Simulation summary

## tetragonal Al2CoIr2MnZr2 [P-4m2]
DFT-r2SCAN results
unit cell volume (8 atoms): 125.0 Å³

## PbGeTe4 [I422]
DFT-PBEsol results
unit cell volume: 356.3 Å³
number of formula units Z: 2

## hexagonal Cu3Mo2Ni [P-6m2]
DFT-r2SCAN results
volume of the conventional unit cell: 77.82 Å³
number of formula units Z: 1

## columbite-(Mn) (manganese niobate)
PBE+D3 results
remark: D3 may have made this false
unit cell volume: 421.9 Å³
number of formula units Z: 4

## tetragonal Mg2S4Sn [I-4]
r²SCAN+rVV10 results
unit cell volume: 338.4 Å³
number of formula units Z: 2

## rhombohedral InC3O6H3 [R3m]
DFT-PBEsol results
volume of the conventional unit cell (hexagonal axes, Z = 3): 346.5 Å³
volume per atom: 8.884 Å³

## monoclinic AuCuRb2Te2 [C2/m]
DFT-PBEsol results
unit cell volume: 456.1 Å³
number of atoms in the cell: 12
volume per atom: 38.00 Å³

## tetragonal ordered K0.5Na1.5Te [P-4m2]
DFT-PBEsol results
unit cell volume (6 atoms): 210.2 Å³
volume per atom: 35.03 Å³